Computed values

formula; symmetry; functional; result
LiPd4PBi2; P4/mmm; MACE-MPA-0 (machine-learned potential); cell volume V (Z = 1) 196.8 Å³
MoS3; P-3m1; r2SCAN+rVV10; volume of the conventional unit cell (Z = 2) 148.7 Å³
La2PdNiPb2; P-6m2; PET-OMat-S (machine-learned potential); "volume of the conventional unit cell 151.6 Å³; number of formula units Z 1"
LaIrSb; P63/mmc; r2SCAN meta-GGA; cell volume V (Z = 2) 150.7 Å³
RbSnTe2; I4/mcm; r2SCAN+rVV10; volume of the conventional unit cell (16 atoms) 578.1 Å³
SiGe3; Cmcm; r2SCAN meta-GGA; "unit-cell volume 352.8 Å³; number of atoms in the cell 16; volume per atom 22.05 Å³"
YNbO4; P2/c; GGA-PBE; volume of the conventional unit cell (12 atoms) 149.6 Å³
W4S6TeSe; P1; rev-vdW-DF2; "volume of the conventional unit cell 232.1 Å³; number of atoms in the cell 12"